Q: What does r2SCAN+rVV10 give for C₂₂H₁₂S₄ in C2/c?
A: The hole eff. mass (4° from c) is 6.9 m₀, the effective hole mass parallel to b is 9.3 m₀ and the hole effective mass at 4° from the normal to the bc plane is 18 m₀.

Q: What does DFT (r2SCAN) give for Y3C4 in P4/mnc (at 600 K)?
A: The third-order force as a percentage of the second-order force for classical thermal displacements is 22, the 100 × τ_4ph⁻¹/τ_total⁻¹ for heat-carrying modes is 16 and the percent of lattice heat conduction due to interband phonon tunneling is 33.

Task: estimate the r2SCAN shifted to the HSE06 gap result for Li3AlSb2 in Ibam.
Answer: calculated offset of the absorption onset above the band gap 1.16 eV, direct-transition absorption onset at α = 10 × 10⁴ cm⁻¹ 2.29 eV, optical absorption coefficient for vertical transitions at a wavelength of 589 nm 2.9 per μm and ideal PCE at 0.5 μm absorber thickness (direct transitions only) 5.4 %

Q: What does r2SCAN with HSE06 band edges give for an interstitial H atom in PbSb2O6-type CaSb₂O₆ (remark: further charges may be stable)?
A: The unpaired electron count at charge +1 is 0.00 and the unpaired electron count at charge 0 is 1.

Task: estimate the DFT (r2SCAN) result for Zn₄SeS₃ in P4̄3m.
Answer: specific heat c at room temperature 0.421 J/(g K)

Task: estimate the a dielectric-dependent hybrid with spin–orbit coupling result for the β-(Al₀.₆₂₅Ga₀.₃₇₅)₂O₃/β-Ga₂O₃ heterojunction grown on β-Al₀.₇₅Ga₁.₂₅O₃(2̄01) (remark: this method failed a lab check: barrier for holes).
Answer: ΔEv (β-(Al0.625Ga0.375)2O3 relative to β-Ga2O3) -0.287 eV

Q: What does r2SCAN+rVV10 give for monoclinic V₂O₅(001) on top of orthorhombic CaSc₂O₄(100)?
A: The W_sep is 0.465 J m⁻², the minimum distance across the interface d_min is 2.31 Å and the dipole potential step across the interface is 2.38 eV.

Task: estimate the hybrid DFT (HSE06) result for C10H24Br6Ga2P2 in P-1.
Answer: calculated bandgap energy 5.4 eV

Task: estimate the DFT (r2SCAN) result for SrIrPdSi2 in I-4m2.
Answer: hyperbolic spectral bandwidth Δ(ħω) 0.00 eV and mean imaginary part of the interband dielectric function from 800 to 2500 nm 29

Task: estimate the DFT (r2SCAN) result for the Cu₂As/β-Ga₂O₃(100) interface.
Answer: energy per unit interface area 1.17 J m⁻²

Q: What does r2SCAN+rVV10 give for KTl₄I₅ in Immm?
A: The √⟨u²⟩ per Cartesian component for K at 298 K is 0.187 Å, the √⟨u²⟩ per Cartesian component for Tl at 298 K is 0.195 Å and the √⟨u²⟩ per Cartesian component for I at 298 K is 0.186 Å.

Q: What does r2SCAN+U give for Li₄MnV₃O₈ in C2/m?
A: The E_hull is 33 meV/atom and the ρ_calc is 4.19 g/cc.